DFT results

DFT (r2SCAN) predicts that Sc10Bi3Te3 (P-62m) has a calculated band gap with spin-orbit coupling of 0.00 eV.
r²SCAN's bands with HSE06's correction to the gap (with spin-orbit coupling) predicts that LaRhTeO6 (P-31c) (temperature: 600, carriers: electrons, doping: 19) has a calculated band gap with spin-orbit coupling of 4.11 eV.
DFT (r2SCAN) gives La2PtSi2 (C2/m) a calculated band gap with spin-orbit coupling of 0.00 eV.
hybrid DFT (HSE06) predicts that In2SnBi2 (C2/m) has a calculated band gap with spin-orbit coupling of 0.00 eV.
DFT (r2SCAN) predicts that Ta6Mo5Ir (Immm) has a calculated band gap with spin-orbit coupling of 0.00 eV.
hybrid DFT (HSE06) predicts that YBi15Ti12O48 (P1) has a calculated band gap with spin-orbit coupling of 3.34 eV.
DFT (r2SCAN) gives Ti3WIr2 (Cmmm) a calculated band gap with spin-orbit coupling of 0.00 eV.
DFT (r2SCAN) predicts that Fe4Rh5Au (P4/mmm) has a calculated band gap with spin-orbit coupling of 0.00 eV.
DFT (r2SCAN) predicts that Y5Sn3Ge (P63/mcm) has a calculated band gap with spin-orbit coupling of 0.00 eV.
r²SCAN+rVV10 predicts that Ba2AuTe2F2 (P-4m2) has a calculated band gap with spin-orbit coupling of 0.00 eV.
DFT (r2SCAN) predicts that MgPdAu2 (P4/mmm) has a calculated band gap with spin-orbit coupling of 0.00 eV.
hybrid DFT (HSE06) gives a random alloy of Ge0.5Sn0.5S (Pnma) a calculated band gap with spin-orbit coupling of 1.47 eV, a calculated least direct gap of 1.91 eV and a calculated gap bowing of 0.25 eV.
r²SCAN+rVV10 gives LaY2Sb2 (P4/mbm) a calculated band gap with spin-orbit coupling of 0.00 eV.
DFT (r2SCAN) gives Na2ScPaS4 (P2/m) a calculated band gap with spin-orbit coupling of 0.00 eV.
r²SCAN+rVV10 gives Ba2Sr5Bi3P2 (I4/mmm) a calculated band gap with spin-orbit coupling of 0.00 eV.
r²SCAN+rVV10 predicts that Au4Sn2Bi3 (C2/m) has a calculated band gap with spin-orbit coupling of 0.00 eV.
hybrid DFT (HSE06) predicts that Ba5PdAu2O (Cmc21) has a calculated band gap with spin-orbit coupling of 0.00 eV.
DFT (r2SCAN) predicts that LiPuBe2H8 (P-3) has a calculated band gap with spin-orbit coupling of 0.00 eV.
DFT (r2SCAN) predicts that Y2RhAuAl4 (Amm2) has a calculated band gap with spin-orbit coupling of 0.00 eV.
DFT (r2SCAN) predicts that VW (Cmmm) has a calculated band gap with spin-orbit coupling of 0.00 eV.
DFT (r2SCAN) gives RaCuCmO2(BO3) (P4bm) a calculated band gap with spin-orbit coupling of 0.41 eV.
DFT (r2SCAN) gives Mg3Ru2PtSn3 (P-62m) a calculated band gap with spin-orbit coupling of 0.00 eV.
DFT (r2SCAN) gives Sc6Sn2B (Fm-3m) a calculated band gap with spin-orbit coupling of 0.00 eV.
hybrid DFT (HSE06) gives CaMg30ZnO32 (P4/mmm) a calculated band gap with spin-orbit coupling of 6.19 eV.